Simulation summary

[r2SCAN meta-GGA] YScO3 (Pnma): volume of the unit cell = 245.0 Å³, number of atoms in the cell = 20
[vdW-DF] Cd2Zn2Se3Te (#5): volume of the unit cell = 480.4 Å³, number of atoms in the cell = 16
[DFT (PBE)] LiYGe (P-62m): volume of the unit cell (Z = 3) = 184.8 Å³
[r2SCAN meta-GGA] MoCrAl2B2 (molybdenum chromium aluminum boride) (#38): volume of the unit cell = 130.6 Å³, number of formula units Z = 2, volume per atom = 10.88 Å³
[r²SCAN+U+rVV10] Ni(OH)F (#160): volume of the unit cell (hexagonal axes) = 115.6 Å³, number of formula units Z = 3
[GFN1-xTB (tight binding)] InGa3N4 (indium gallium nitride) (#156): volume of the unit cell (8 atoms) = 111.4 Å³, volume per atom = 13.93 Å³
[DFT (PBEsol)] Nb3Au5 (Im-3m): volume of the unit cell = 278.9 Å³, number of formula units Z = 2
[DFT-LDA] Ti2RuCu intermetallic (#123): volume of the unit cell (Z = 1) = 54.47 Å³
[r²SCAN+rVV10] Sn2AsP (R3m): volume of the unit cell (hexagonal axes) = 378.8 Å³, number of atoms in the cell = 12
[DFT (PBEsol)] Ba3Zn4Ge2 (barium zinc germanide) (#12): volume of the unit cell (18 atoms) = 481.3 Å³
[PET-OMAD-S (machine-learned potential)] InGa3PSb3 (R3m): volume of the unit cell (hexagonal axes, 24 atoms) = 662.7 Å³, volume per atom = 27.61 Å³
[r2SCAN meta-GGA] Be3ScN3 (R-3): volume of the unit cell (hexagonal axes) = 350.3 Å³, number of formula units Z = 6
[MACE-MPA-0 (machine-learned potential)] La3P2S (#164): volume of the unit cell (6 atoms) = 162.0 Å³, volume per atom = 27.00 Å³
[r2SCAN meta-GGA] YV6W intermetallic (#2): volume of the unit cell = 1302 Å³, number of atoms in the cell = 80
[r2SCAN meta-GGA] ZrNb2CN2 (#139): volume of the unit cell (Z = 2) = 137.2 Å³, volume per atom = 11.44 Å³
[DFT (PBE)] L12 hafnium trialuminide: volume of the unit cell (4 atoms) = 68.63 Å³